DFT results

GeSe (100) on a MgB$_4$ (001) substrate, fit 2 by r2SCAN+rVV10 → interfacial work of separation 1.39 J/m2, shortest film–substrate distance 2.12 Å, interface dipole potential 0.405 eV
InSH (Pm), +2% uniaxial strain along [001], other dimensions held by DFT (LDA) → hole effective mass m$_h$* harmonically averaged over directions 2.375 mₑ